formula; space group; functional; lowest optical phonon at the zone centre (negative if imaginary) [cm⁻¹]
Pd3Si; Pm-3m; HISS; -129.6